According to r2SCAN+rVV10 with HSE06 band edges, a missing In atom (v<sub>In</sub>) in InAlSb<sub>2</sub> (P-4m2) has a number of singly occupied orbitals in the -1 charge state of 2, a number of singly occupied orbitals in the -2 charge state of 1 and a number of singly occupied orbitals in the -3 charge state of 0.00. According to r2SCAN meta-GGA, Pb<sub>2</sub>CdSSe<sub>2</sub> (I4mm) (+0.8% biaxial strain in the (001) plane) has a calculated bandgap energy of 0.28 eV.